DFT results

When CaNbO$_2$N [Cc, #9] is calculated with r2SCAN, at 0 K, by one route, the spontaneous electric polarisation (P$_s$) is 99.8 μC/cm2.
When NbON [Pca2$_1$, #29] is calculated with r2SCAN, at 0 K, by one route, the spontaneous electric polarisation (P$_s$) is 54.6 μC/cm2.
When BiClF2 [Cm] is calculated with vdW-DF-cx, at 0 K, by one route, the spontaneous electric polarisation (P$_s$) is 76.6 μC/cm2.
When wurtzite-derived Zn2SbN3 [Cmc21] is calculated with r2SCAN+rVV10, at 0 K, by one route, the spontaneous electric polarisation (P$_s$) is 119.7 μC/cm2.